Simulation summary

Q: What does r²SCAN with spin–orbit coupling give for holes in tetragonal YOF in P4/nmm?
A: The maximum S²σ/τ at 300 K is 51 ×10¹⁰ W/(m K² s), the maximum S²σ/τ at 600 K is 85 ×10¹⁰ W/(m K² s) and the maximum S²σ/τ at 900 K is 99 ×10¹⁰ W/(m K² s).

Task: estimate the r²SCAN+U result for the (100) surface of FeAlO(PO4) in P21/c (ending in Fe over O).
Answer: vertical relaxation of surface iron (negative towards the centre of the slab) -1.06 Å